* rhombohedral LaBi4AgS8 [R3m, no. 160]: PBEsol Debye temperature from elastic wave velocities 145.7 K
* CaGa2Se4 [I422], Ga on Se's site: r2SCAN+rVV10 with HSE06 band edges (remark: further charges may be stable) unpaired electron number in the q = +3 state 0.00, unpaired electron number in the q = +2 state 1, unpaired electron number in the q = +1 state 0.00, unpaired electron number in the q = 0 state 1, unpaired electron number in the q = -1 state 0.00